Simulation summary

Cs₈AuTl₆In₅ intermetallic (space group No. 167) (temperature: 300) was studied in r²SCAN+rVV10, where its LTC in the direction of easiest heat flow at room temperature from the phonon Boltzmann equation at the r2SCAN level equals 0.21 W m-1 K-1, its mean κ_lat at room temperature with no phonon–isotope scattering (r2SCAN phonon BTE) equals 0.21 W m-1 K-1, its 4ph scattering rate Γ_4ph normalised by the total rate for heat-carrying modes at room temperature (BTE with r2SCAN force constants) equals 15.3 %, its phonon mean free path at 50% cumulative lattice thermal conductivity at room temperature (BTE, r2SCAN) equals 18.3 nm, its phononic thermal conductivity κph parallel to the crystallographic a axis at room temperature from the BTE at the r2SCAN level equals 0.20 W m-1 K-1 and its b-axis lattice thermal conductivity at room temperature from the Boltzmann transport equation with r2SCAN equals 0.20 W m-1 K-1. H2 S1 Y2 (space group No. 164) was studied in r2SCAN, where its ratio of absorption cross-section to particle volume for a small sphere suspended in water at wavelengths of 400 to 700 nm equals 30 μm²/μm³ and its ratio of absorption cross-section to particle volume for a small sphere suspended in water at wavelengths of 700 to 1350 nm equals 9.6 μm²/μm³. CaMg2N2 (space group P-3m1) was studied in r2SCAN, where its bulk modulus B0 equals 111 GPa. AlTe (aluminum telluride) (space group No. 225) (+1.5% strain along the [001] axis, no transverse cell relaxation) was studied in HSE06, where its min. optical phonon freq. at Γ (imag. as negative) equals 88.60 1/cm. Within r2SCAN, Pd5B2 (space group C2/c) (at 300 K) is found to have a median heat-carrier MFP of 9.5 nm, a median speed of heat-carrying phonons of 2.1 km s⁻¹ and a median relaxation time of heat-carrying phonons of 3.8 ps. A (20-1) slab of Hf₃Zr₂Fe₂ intermetallic (space group No. 12) (terminated by Hf over Fe) was studied in r2SCAN, where its electron work function equals 3.57 eV. Within r²SCAN+SOC, AgGaTe2 (space group I-42d) (remark: The undoped crystal's own electrons and holes change the coefficient by 10 μV/K or more up to 10¹⁸ per cm³ at 900 K, and the second set's often at heavier doping and lower temperature too. Those values hang on the gap, and on giving electrons and holes the same relaxation time. r2SCAN usually makes a gap too narrow. HSE06 gives these bands a gap of 1.05 eV) is found to have an intrinsic thermopower at 600 K of -345 μV K⁻¹ and an intrinsic thermopower at 900 K of -224 μV K⁻¹. BiNi₂FeO₆ (bismuth nickel iron oxide) (space group No. 146) was studied in r²SCAN+U, where its average volume per atom equals 11.0 Å3/atom. Within GLLB-SC, MgTiRhIn intermetallic (space group No. 216) is found to have a CBM effective mass of 1.15 m₀. Within r2SCAN, NaAuF₄ (sodium gold fluoride) (space group No. 140) (at a temperature of 300 K) is found to have a size of cubic forces relative to harmonic forces in per cent for classical thermal motion of 19, a percentage contribution of four-phonon processes to the scattering of heat-carrying phonons of 19 and a coherence contribution to lattice thermal conductivity in percent of 16. Ti₄HfRu intermetallic (space group No. 123) was studied in TM, where its heat of formation equals -0.21 eV/atom. tetragonal Nb₄N₅ (100) on rhombohedral PdCoO₂ (01-15) was studied in r²SCAN+rVV10, where its work of interfacial separation equals 2.93 J/m2, its shortest interatomic distance across the interface equals 2.06 Å and its work function difference (Nb₄N₅ minus PdCoO₂) equals -1.02 eV. Within r²SCAN+SOC, IrPTe (space group Pmn21) is found to have a valence-band spin-splitting energy of 92 meV, a spin splitting of the conduction band of 0.00 meV and a spin-splitting parameter α of the conduction band of 0.20 eV Å. LiNpS₂ (lithium neptunium sulfide) (space group No. 141) was studied in r2SCAN, where its local magnetic moment on Np equals 3.63 μB and its local magnetic moment on S equals -0.03 μB. Within r²SCAN with HSE06 band edges, an ErZn₁₂/Si (111) Schottky contact (remark: this method failed its lab check; 4f levels left out) is found to have an n-SBH of 0.46 eV and a p-SBH of 0.66 eV. An O-site vacancy in monoclinic ZrO₂ (space group No. 14) (site multiplicity 4, Wyckoff letter e, coordinates 0.43 0.17 0.66) was studied in DD-RSH-CAM (remark: further charges may be stable), where its double donor level (+/2+) above Ev equals 4.34 eV, its double donor level (+/2+) below Ec equals 1.93 eV, its donor level (0/+) above Ev equals 4.80 eV and its donor level (0/+) below Ec equals 1.47 eV.